formula  space group  system  theory  result
Al1 Ni5 Pt6  C2/m, #12  -  r2SCAN  μ_0M_s 0.44 T; Fermi-level spin polarization -55 %
Sm (0001) [P6_3/mmc]/BaF2 (111) [Fm-3m]  -  -  r²SCAN+rVV10  d_min (film–substrate) 2.39 Å; dipole-induced potential shift at the interface 1.82 eV
β-niobium subcarbide  -  -  r2SCAN  unscreened Drude plasma frequency ħω_p 3.20 eV; minimum unscreened plasma energy over polarizations 2.99 eV; lowest plasmon energy 21.80 eV; fraction of incident sunlight absorbed by an opaque specimen 45 %; visible light transmission (VLT) through a 10 nm film 19 %; spectral width of the indefinite-permittivity range 0.00 eV
CrSO4·3H2O  Cc, #9  -  r²SCAN+U  compression modulus 42 GPa
TeO2  Pmc21  -  r²SCAN+D3(BJ)  lowest ω_opt(Γ) (< 0 if imaginary) -39.19 cm-1
At1 N1 Th1  P4/nmm, #129  2D slab, 2 layers  r²SCAN+D3(BJ)  cleavage energy 0.30 J/m²
Ba2 O6 Te1 Zn1  R-3m, #166  -  r2SCAN  per cent change in a-axis length for a unit-cell volume change of 1 per cent 0.35; Δc/c (%) per 1% ΔV/V 0.30
Mg3AuSn  Pmma  -  r2SCAN  spectral width of the indefinite-permittivity range 0.00 eV; interband ε2 averaged over 800–2500 nm 32
orthorhombic perovskite cesium calcium iodide  -  -  r²SCAN+rVV10  theoretical minimum direct energy gap 4.44 eV; theoretical band gap with SOC 4.14 eV
Nd1 S6 Tm3  P2_1/m, #11  -  r2SCAN  hole effective mass along a direction 3° from [10−1] 0.34 m0; hole effective mass along [010] 1.4 m0; hole effective mass along a direction 5° from [101] 2.0 m0
B4 Ho1 Ru4  I4_1/acd, #142  Mössbauer hyperfine parameters of 99Ru  r2SCAN  δ(Ru) relative to metallic Ru -0.21 mm/s; signed quadrupole coupling constant (QCC) of Ru -0.44 mm/s; principal EFG component Vzz at the Ru site -5.68 ×10²¹ V/m²; ruthenium electric field gradient (EFG) asymmetry parameter 0.87
Ba3 Cu2 Mg2 Sb4  P-3m1, #164  -  r²SCAN+rVV10 shifted to the HSE06 gap  theoretical optical absorption onset relative to Eg 0.66 eV; E_onset (direct absorption, α = 10/μm) 1.84 eV; linear absorption coefficient (direct transitions, 589 nm) 27 per μm; η_max of an ideal 0.5 μm thick solar cell (direct transitions only) 13.1 %